First-principles data

We ran r2SCAN+rVV10 on Rb2CaCdP2 [Ibam] and found that its field gradient Vzz (Rb) is -3.35 ×10²¹ V/m², its field gradient's asymmetry (Rb) is 0.40, its quadrupole coupling size (Rb) is 10.8 MHz, its highest NQR line (Rb) is 5.55 MHz, its field gradient Vzz (Ca) is 2.74 ×10²¹ V/m² and its field gradient's asymmetry (Ca) is 0.07.
When Ba3SrP2N6 [P-3m1] is calculated with r²SCAN, the field gradient Vzz (N) is -3.61 ×10²¹ V/m², the field gradient's asymmetry (N) is 0.38, the quadrupole coupling size (N) is 1.79 MHz and the highest NQR line (N) is 1.51 MHz.
When BaZnMnF7 [P21/c] is calculated with r2SCAN+U, the field gradient Vzz (Ba) is -7.01 ×10²¹ V/m², the field gradient's asymmetry (Ba) is 0.62, the quadrupole coupling size (Ba) is 40.0 MHz, the highest NQR line (Ba) is 21.2 MHz, the field gradient Vzz (Zn) is 4.21 ×10²¹ V/m² and the field gradient's asymmetry (Zn) is 0.48.
When RbLuP2O7 [P21/c] is calculated with r²SCAN, the field gradient Vzz (Rb) is -3.32 ×10²¹ V/m², the field gradient's asymmetry (Rb) is 0.11, the quadrupole coupling size (Rb) is 10.7 MHz, the highest NQR line (Rb) is 5.36 MHz, the field gradient Vzz (Lu) is 7.77 ×10²¹ V/m² and the field gradient's asymmetry (Lu) is 0.57.
When Ba6PtIn2 [P21/c] is calculated with r²SCAN, the field gradient Vzz (In) is -5.89 ×10²¹ V/m², the field gradient's asymmetry (In) is 0.12, the quadrupole coupling size (In) is 110 MHz and the highest NQR line (In) is 18.3 MHz.
We ran r²SCAN on Rb4Cd2PbSn [Amm2] and found that its field gradient Vzz (Cd) is -23.6 ×10²¹ V/m², its field gradient's asymmetry (Cd) is 0.25, its field gradient Vzz (Pb) is 13.4 ×10²¹ V/m², its field gradient's asymmetry (Pb) is 0.96, its field gradient Vzz (Sn) is -4.66 ×10²¹ V/m² and its field gradient's asymmetry (Sn) is 0.76.
When K4PaPu3O12 [Im-3m] is calculated with r2SCAN+U, the field gradient Vzz (K) is 0.32 ×10²¹ V/m², the field gradient's asymmetry (K) is 0.00, the quadrupole coupling size (K) is 0.461 MHz, the highest NQR line (K) is 0.230 MHz and the field gradient Vzz (Pa) is 0.00 ×10²¹ V/m².
We ran r²SCAN on AgZn(SeO4)2 [C2/m] and found that its field gradient Vzz (Se) is 0.61 ×10²¹ V/m² and its field gradient's asymmetry (Se) is 1.